Simulation summary

crystal	space group	method	best power factor with electrons, as a mean over directions, by a model fitted to full matrix elements [μW/(cm K²)]
beta-InSe	P63/mmc	a model fitted to full electron-phonon transport (PBEsol, on bands fitted to HSE06's)	8.6